formula & space group & method & result \\
\hline
LiSrP & P$\bar{6}$m2 & r²SCAN & electron effective mass in the ab plane 1.2 m₀; m$_{e}$* along c 0.68 m₀ \\
Rb$_{3}$ReH$_{8}$ & I$\bar{4}$2m & r²SCAN & electron effective mass in the ab plane 1.0 m₀; m$_{e}$* along c 0.94 m₀ \\
Co2FeF6 & C2/m & r2SCAN+U & m$_{e}$* along c 21 m₀ \\
LiCdF$_{3}$ & P6$_{3}$22 & r²SCAN & electron effective mass in the ab plane 0.54 m₀; m$_{e}$* along c 0.59 m₀ \\
LaCuSnS$_{3}$ & P2$_{1}$/m & r²SCAN & effective mass of electrons along the crystallographic b axis 0.66 m₀; effective electron mass at 21° to the ab-plane normal 0.87 m₀; electron effective mass along a direction 21° from [100] 2.7 m₀ \\
C$_{11}$H$_{7}$N$_{5}$ & Cc & r2SCAN+rVV10 & CB effective mass m$_{e}$* at 5° from the a* direction 4.7 m₀; conduction-band effective mass at 5° from the c axis 11 m₀; effective mass of electrons along the crystallographic b axis 19 m₀ \\
RbCaIBr$_{2}$ & P4mm & r2SCAN+rVV10 & electron effective mass in the ab plane 0.38 m₀; m$_{e}$* along c 0.41 m₀ \\
Zn6VO4(PO4)3 & P1 & r²SCAN & m$_{e}$*[100] 4.0 m₀ \\
BaAlUO$_{5}$ & C2/c & r2SCAN+U & m$_{e}$* along c 1.5 m₀; effective mass of electrons along the crystallographic b axis 44 m₀ \\
Na$_{2}$ScNpTe$_{4}$ & P2/m & r2SCAN+rVV10 & effective mass of electrons along the crystallographic b axis 0.46 m₀; CB effective mass m$_{e}$* at 9° from the a* direction 0.72 m₀; conduction-band effective mass at 9° from the c axis 1.2 m₀ \\
Rb$_{2}$CoCrSe$_{4}$ & Fddd & r2SCAN+rVV10 & m$_{e}$*[100] 1.7 m₀; effective mass of electrons along the crystallographic b axis 5.5 m₀ \\
C13H19N3O5 & P21 & r2SCAN+rVV10 & effective mass of electrons along the crystallographic b axis 7.0 m₀; m$_{e}$*[100] 8.2 m₀ \\